First-principles data

crystal; symmetry; case; theory; remark; result
Y2ZrN3; P-3m1; at 4 GPa; HSE12s; without LO-TO splitting; highest Γ-point phonon frequency 542 cm^-1
Ta3V2Ge3; P63/mcm; -; DFT (r2SCAN); -; "average net Bader charge per Ta atom 0.77 e; average net Bader charge per V atom 0.81 e; average net Bader charge per Ge atom -1.30 e"
C14H12CuN4O4; P21/c; -; r2SCAN+rVV10; -; "energy above the hull (EAH) 240 meV atom⁻¹; cohesive energy per atom 5.10 eV atom⁻¹; mass per unit volume 1.82 g/cm3"
YAl₂N₃; Cmc2₁, orthorhombic; -; hybrid DFT (HSE06); -; largest principal value of the lattice thermal conductivity tensor at 300 K (HSE06) 21.97 W/m·K
RbKF₃; Imma, orthorhombic; -; r2SCAN shifted to the HSE06 gap; -; "direct absorption onset at α = 1 μm⁻¹ 4.30 eV; calculated offset of the absorption onset above the band gap 1.53 eV; direct absorption onset at α = 10 μm⁻¹ 5.16 eV; optical absorption coefficient for vertical transitions at a wavelength of 589 nm 0.00 per μm; ideal PCE at 0.5 μm absorber thickness (direct transitions only) 1.3 %"
ThRhSb; F4̄3m, cubic; (110) surface, t_film = 7.0 Å; HSEsol; -; surface ionization energy 3.60 eV
Sr₆HoSc(BO₃)₆; R3̄, rhombohedral; -; hybrid DFT (HSE06); -; "high-frequency relative permittivity 2.97; refractive index n 1.72; refractive index anisotropy (Δn) 0.028; sub-bandgap reflectance 0.071; αe 37.9 Å³ per formula unit"
Gd₂₅Rh₅₃; P6̄m2, hexagonal; -; DFT (r2SCAN); -; formation energy from the elements -0.70 eV atom⁻¹
TiPtGa; P63/mmc; -; DFT (r2SCAN); -; highest spin moment in any atom-centred sphere 0.42 μB
Li₄Zn(NH₂)₆; C222₁, orthorhombic; -; DFT (r2SCAN); -; "highest longitudinal piezoelectric constant e 0.00 C/m²; longitudinal piezoelectric d constant maximised over direction 0.2 pC/N; maximum piezoelectric strain constant in shear 2.1 pC/N; magnitude of the hydrostatic piezoelectric coefficient dh 0.0 pC/N; highest longitudinal piezoelectric coefficient g 3.5 mV m/N; largest squared thickness coupling factor 0.0 %"
TlCl(110)/hexagonal MoTe₂(0001) junction, coincidence cell 2; -; -; r2SCAN+rVV10; -; "work of separation W_sep 0.355 J/m²; shortest interatomic distance across the interface 3.69 Å; dipole potential step across the interface 0.166 eV"
Bi₂SbS₄; Imma, orthorhombic; +1% uniaxial deformation along [100]; DFT (r2SCAN); -; electronic density of states near the Fermi level (within about 0.4 eV) 0.328 states/eV per atom